Simulation summary

crystal, space group, case, method, remark, result
Ti2NbP, Cmcm, -, DFT-r2SCAN, -, shear modulus 91.4 GPa; Young's modulus 233 GPa; Poisson ratio 0.28; density 5.86 g/cm³; hydrostatic bulk modulus 173 GPa; universal anisotropy index 0.09
TmYb2(BO3)2, C2/m, -, DFT-r2SCAN, -, "sizes of spin moments without the 4f moments of Tm (with spin-orbit coupling, Yb) 0.14 μB"
TiHfSi (25% Ti), Pnma, random substitutional alloy, DFT-r2SCAN, -, volume 16.4 Å³/atom
bixbyite In2O3, -, nearest-neighbor C_O–W_In pair, DFT-r2SCAN, a level of C_O–W_In may be missing, "lowest energy found relative to the nearest pair (charge +1, 3.83 Å apart) 1.27 eV; lowest energy found relative to the nearest pair (charge +1, 4.03 Å apart) 1.67 eV; lowest energy found relative to the nearest pair (charge +1, 4.28 Å apart) 1.78 eV; lowest energy found relative to the nearest pair (charge +1, 4.3 Å apart) 1.97 eV; lowest energy found relative to the nearest pair (charge +1, 4.31 Å apart) 1.40 eV; lowest energy found relative to the nearest pair (charge +1, 4.34 Å apart) 1.40 eV"
LaSbO4, P21/c, -, r2SCAN+SOC, -, r2SCAN gap with the coupling 3.04 eV
NbCrGe(10-11) slab, P-62m, no spin, DFT-PBEsol, -, surface energy 2.58 J/m2
palmierite-type Sr3(PO4)2, -, -, r2SCAN shifted to the HSE06 gap, -, refractive index at long wavelengths 1.71; electronic permittivity 2.91; refractive index at 589 nm 1.72; birefringence at long wavelengths 0.005; birefringence at 589 nm 0.005; Abbe number 74
CaPt2Ga2, P4/nmm, "(100) surface, 4.1 Å film", DFT-r2SCAN, doubtful, density of states within about 0.2 eV of the Fermi level 0.275 states/eV per atom
InPuSn2Br8, P-1, -, r2SCAN+U, -, "electrons per atom (filled shells, In 5s) 1.9; band centre from the valence band top (filled shells, In 5s) -2.32 eV; electrons per atom (filled shells, In 5p) 0.8; electrons per atom (filled shells, Pu 6d) 1.8; electrons per atom (filled shells, Pu 5f) 5.3; band centre from the valence band top (filled shells, Pu 5f) -1.20 eV"
Ni2ZnAl, P4/mmm, -, DFT-r2SCAN, -, resistivity rise at 300 K 0.36 % per K; resistivity at 77 K 1.3 μΩ cm; resistivity of 8nm wire along best of three axes at 300 K 18 μΩ cm; current weighted mean free path at 300 K 12 nm; Drude lifetime at 300 K 15 fs; electronic thermal conductivity by Wiedemann Franz at 300 K 93 W/(m K)
TaMn2Fe6(114) slab, I41/amd, -, DFT-r2SCAN, -, surface energy 2.45 J/m2
Ni5InSi, P4/mmm, -, DFT-r2SCAN, -, unscreened plasma energy of free electrons 4.03 eV; least unscreened plasma energy over polarisations 3.87 eV; lowest plasmon 15.04 eV; plasmonic quality −ε1/ε2 at 633 nm 0.52; sunlight absorbed by an opaque piece 37 %; daylight through a 10 nm film 29 %
ZnIn4, I4/m, -, DFT-r2SCAN, -, states at the Fermi level 0.41 per eV per atom
AuGeP, R3m, -, DFT-r2SCAN, -, "electrons per atom (filled shells, P 3p) 3.6; band centre from the valence band top (filled shells, P 3p) -3.44 eV"
YNi2Ge(10-10) slab, P63/mmc, 10.5 Å film, DFT-HSE06, -, work function 3.39 eV
Ti3O3N2, Cmcm, Ti_i defect, r2SCAN with HSE06 band edges, further charges may be stable, zero phonon line (hole capture at charge +3) 1.85 eV; relaxation energy (hole capture at charge +3) 0.65 eV; mean phonon energy (hole capture at charge +3) 66 meV; lower bound on the Huang Rhys factor (hole capture at charge +3) 9.8; emission peak if radiative (hole capture at charge +3) 1.20 eV
zirconium aluminum oxide glass (Zr0.9Al0.1O1.95), -, -, r2SCAN+rVV10, a learned potential made the glass, Cahill-Pohl minimum thermal conductivity at 300 K 1.1 W/(m K); Cahill-Pohl minimum thermal conductivity at high temperature 1.2 W/(m K); longitudinal speed of sound 5.96 km/s; transverse speed of sound 3.01 km/s
Zr2NiS4, Cm, -, GFN1-xTB (tight binding), doubtful: it relaxed to a cell whose proportions differ from the given one's by over 8%, calculated smallest direct gap 0.287 eV
EuBiO2(NO3), Cm, -, DFT-r2SCAN, -, states at Fermi level with spin-orbit coupling 0.60 per eV per atom
CaLa2PtO6, P21/c, -, DFT-r2SCAN, -, gap slope with pressure 21.3 meV/GPa; calculated gap slope with log volume -3.24 eV; calculated least direct gap slope with log volume -3.49 eV; hydrostatic bulk modulus 152 GPa
BiAs2S4, P1, -, r2SCAN+rVV10, -, gap slope with pressure -84.2 meV/GPa; calculated gap slope with log volume 1.84 eV; calculated least direct gap slope with log volume 1.04 eV; hydrostatic bulk modulus 21.8 GPa
Ba2Ga6SiGe, Aem2, 2 + 2 superlattice, DFT-r2SCAN, doubtful, density of states within about 0.4 eV of the Fermi level 0.254 states/eV per atom
CaAl2SiN4, Pmn21, -, DFT-r2SCAN, -, mean on site force constant (Ca) 184 N/m; mean on site force constant (Al) 315 N/m; mean on site force constant (Si) 541 N/m; mean on site force constant (N) 330 N/m
tetragonal SrTiO3, -, "Ti vacancy (Vac_Ti) diffusion, 4- charge state", DFT-r2SCAN, "The elastic band doubled back on itself, so its highest point may not be the hop's lowest saddle; not checked against measurements", "migration barrier (one hop, over the second shortest distance, 3.91 Å) 5.16 eV"